r2SCAN run on monoclinic HfO2 (P21/c, #14), He_i migration, monoclinic, charge state 0 finished: migration barrier (within the (1 0 0) plane) = 1.74 eV, upper bound on the migration barrier (in all three dimensions) = 3.32 eV
r2SCAN run on Al2O3, Ga_i migration, corundum, charge state +3 (remark: this method missed its lab check) finished: migration barrier (in all three dimensions) = 2.74 eV
r2SCAN on a learned potential's paths run on A15 NiV3, interstitial vanadium diffusion, path: the easiest finished: migration barrier = 0.12 eV
HSE06 on a learned potential's paths run on NiPdF6 (R-3), F migration by the vacancy mechanism, charge: -1, path: the easiest finished: migration barrier = 1.08 eV
r2SCAN on a learned potential's paths run on rhombohedral ordered Ga1.5Al0.5O3 (R-3, #148), O vacancy migration, ion charge: -2, path: the easiest finished: migration barrier = 1.34 eV
r2SCAN on a learned potential's paths run on monoclinic WBa2O3F4 (Cc, #9), Ba_i migration, ion charge: 2, path: the easiest finished: migration barrier = 1.19 eV
HSE06 run on InGaAs2, Fe migration by the interstitial mechanism, ordered zinc-blende, charge +1, unpaired electrons: 3 (remark: The search reached its limit of time before it had tried every likely hop, so a lower path is likelier than usual) finished: migration barrier (within the (0 0 1) plane) = 0.34 eV
r2SCAN on a learned potential's paths run on forsterite (Mg2SiO4) (Pnma), Mg migration by the vacancy mechanism, charge: 2, path: the easiest finished: migration barrier = 0.81 eV